crystal & symmetry & method & energy above hull [meV/atom] & cohesive energy [eV/atom] & density [g/cm³] \\
\hline
Rb$_2$BaMo$_2$O$_8$ & R-3m & r²SCAN & 0.0 & 5.39 & 4.41 \\